tetragonal Ca2Sb in P4/nmm by r²SCAN+rVV10 -> net spin magnetic moment including spin–orbit interaction 0.98 μB per formula unit
orthorhombic Cs4AuF in Cmcm by DFT-r2SCAN -> net spin magnetic moment including spin–orbit interaction 0.53 μB per formula unit